{"compound": "monoclinic ZrO2", "space_group": "P21/c", "system": "Cl on O's site next to Sc on Zr's site", "method": "HSE", "binding energy (isolated defects minus complex) for Cl_O• + Sc_Zr′ → (Cl_O-Sc_Zr)× [eV]": 0.71, "binding energy (isolated defects minus complex) for Cl_O× + Sc_Zr′ → (Cl_O-Sc_Zr)′ [eV]": 0.57}
{"compound": "bixbyite indium oxide", "space_group": "Ia3̄", "system": "vacancy–F complex (V_In–F_O)", "method": "r²SCAN", "remark": "the host may rearrange around F_O–v_In(+1)", "binding energy (isolated defects minus complex) for F_O• + V_In× → (F_O-V_In)• [eV]": 0.86}
{"compound": "monoclinic hafnium oxide", "space_group": "P2₁/c", "system": "Y–Nb complex (Y_Hf–Nb_Hf)", "method": "PBE0", "binding energy (isolated defects minus complex) for Nb_Hf• + Y_Hf× → (Nb_Hf-Y_Hf)• [eV]": 0.16, "binding energy (isolated defects minus complex) for Nb_Hf• + Y_Hf′ → (Nb_Hf-Y_Hf)× [eV]": 0.34, "binding energy (isolated defects minus complex) for Nb_Hf× + Y_Hf′ → (Nb_Hf-Y_Hf)′ [eV]": 0.07, "binding energy (isolated defects minus complex) for Nb_Hf′ + Y_Hf′ → (Nb_Hf-Y_Hf)′′ [eV]": -0.17}
{"compound": "alpha-quartz SiO2", "space_group": "P3221", "system": "B on Si's site next to interstitial F", "method": "PBE0", "remark": "B_Si–F_i(-2) is lower with its parts further apart; B_Si–F_i can rearrange into a lower defect; F_i can rearrange into a lower defect", "binding energy (isolated defects minus complex) for B_Si′ + Fᵢ′ → (B_Si-Fᵢ)′′ [eV]": -1.48}
{"compound": "rutile germanium dioxide", "space_group": "P4₂/mnm", "system": "H–F complex (Hᵢ–F_O)", "method": "HSE", "binding energy (isolated defects minus complex) for E_F at the VBM [eV]": -0.29, "binding energy (isolated defects minus complex) for E_F at midgap [eV]": -0.29, "binding energy (isolated defects minus complex) for E_F at the CBM [eV]": -0.29, "binding energy (isolated defects minus complex) for neutral pair from neutral constituents [eV]": -0.29}
{"compound": "alpha-alumina", "space_group": "R3̄c", "system": "vacancy–Zn complex (V_O–Zn_Al)", "method": "r²SCAN", "binding energy (isolated defects minus complex) for Zn_Al× + V_O•• → (Zn_Al-V_O)•• [eV]": 0.84, "binding energy (isolated defects minus complex) for Zn_Al′ + V_O•• → (Zn_Al-V_O)• [eV]": 1.63, "binding energy (isolated defects minus complex) for Zn_Al′ + V_O• → (Zn_Al-V_O)× [eV]": 1.29, "binding energy (isolated defects minus complex) for Zn_Al′ + V_O× → (Zn_Al-V_O)′ [eV]": 1.43}
{"compound": "4H-silicon carbide", "space_group": "P6₃mc", "system": "vacancy–Cl complex (V_Si–Cl_C)", "method": "HSE", "remark": "v_Si can rearrange into a lower defect", "binding energy (isolated defects minus complex) for E_F at the VBM [eV]": 3.31, "binding energy (isolated defects minus complex) for E_F at midgap [eV]": 5.40, "binding energy (isolated defects minus complex) for neutral pair from neutral constituents [eV]": 7.50}
{"compound": "beta-silicon nitride", "system": "P–C complex (P_Si–C_N)", "method": "r²SCAN", "remark": "some electrons of C_N–P_Si(-4) may be the host's own; C_N–P_Si(-4) may not be converged; some electrons of P_Si(-3) may be the host's own", "binding energy (isolated defects minus complex) for C_N′ + P_Si′′′ → (C_N-P_Si)′′′′ [eV]": -1.21}
{"compound": "zincblende Si₀.₅Ge₀.₅", "space_group": "F4̄3m", "system": "Sb–B complex (Sb_Si–B_Si), modeled as an ordered alloy", "method": "HSE", "remark": "B_Si(-1) can rearrange into a lower defect", "binding energy (isolated defects minus complex) for B_Si′ + Sb_Si• → (B_Si-Sb_Si)× [eV]": 0.36}
{"compound": "silicon", "system": "Si–As complex (Siᵢ–As_Si)", "method": "r²SCAN", "binding energy (isolated defects minus complex) for As_Si• + Siᵢ•• → (As_Si-Siᵢ)••• [eV]": -0.73, "binding energy (isolated defects minus complex) for As_Si• + Siᵢ× → (As_Si-Siᵢ)• [eV]": 0.21}
{"compound": "hexagonal lanthanum oxide", "system": "Hf–Al complex (Hf_La–Al_La)", "method": "r²SCAN", "remark": "the host may rearrange around Al_La–Hf_La(+2)", "binding energy (isolated defects minus complex) for Al_La• + Hf_La• → (Al_La-Hf_La)•• [eV]": 0.11}